Simulation summary

According to r2SCAN, BaCa2LaRh in P4/mmm, no. 123 (remark: metallic, and in good metals electrons carry most of the heat) has a bulk over shear modulus of 1.80, a longitudinal sound speed of 3.39 km/s, a transverse sound speed of 1.92 km/s, a mean sound speed of 2.13 km/s, a Debye temperature of 189 K and a minimum lattice thermal conductivity of 0.36 W/(m K).

At the r2SCAN level, RuRhGaSi in F-43m (remark: metallic, and in good metals electrons carry most of the heat) shows a bulk over shear modulus of 2.93, a longitudinal sound speed of 6.03 km/s, a transverse sound speed of 2.92 km/s, a mean sound speed of 3.28 km/s, a Debye temperature of 416 K and a minimum lattice thermal conductivity of 1.2 W/(m K).

At the r2SCAN level, AgTi4S8 in R-3m (remark: metallic, and in good metals electrons carry most of the heat) shows a bulk over shear modulus of 2.74, a longitudinal sound speed of 4.41 km/s, a transverse sound speed of 2.18 km/s, a mean sound speed of 2.45 km/s, a Debye temperature of 266 K and a minimum lattice thermal conductivity of 0.65 W/(m K).

According to r2SCAN+rVV10, C28H12F4N4O2S2 in P-1 has a bulk over shear modulus of 1.96, a longitudinal sound speed of 3.73 km/s, a transverse sound speed of 2.05 km/s, a mean sound speed of 2.29 km/s, a Debye temperature of 308 K and a minimum lattice thermal conductivity of 0.89 W/(m K).

At the r2SCAN+rVV10 level, GdCBr in C2/m, no. 12 (remark: metallic, and in good metals electrons carry most of the heat) shows a bulk over shear modulus of 1.96, a longitudinal sound speed of 2.99 km/s, a transverse sound speed of 1.65 km/s, a mean sound speed of 1.84 km/s, a Debye temperature of 195 K and a minimum lattice thermal conductivity of 0.44 W/(m K).

According to r2SCAN, Sc2ZrZn3 in P-3m1, no. 164 (remark: metallic, and in good metals electrons carry most of the heat) has a bulk over shear modulus of 1.91, a longitudinal sound speed of 5.21 km/s, a transverse sound speed of 2.89 km/s, a mean sound speed of 3.22 km/s, a Debye temperature of 363 K and a minimum lattice thermal conductivity of 0.88 W/(m K).

According to r2SCAN+U, V3OF7 in C2221 has a bulk over shear modulus of 2.26, a longitudinal sound speed of 6.49 km/s, a transverse sound speed of 3.43 km/s, a mean sound speed of 3.83 km/s, a Debye temperature of 482 K and a minimum lattice thermal conductivity of 1.3 W/(m K).

At the r2SCAN+rVV10 level, C10H22O4 in P21/c, no. 14 shows a bulk over shear modulus of 2.06, a longitudinal sound speed of 4.68 km/s, a transverse sound speed of 2.54 km/s, a mean sound speed of 2.84 km/s, a Debye temperature of 434 K and a minimum lattice thermal conductivity of 1.4 W/(m K).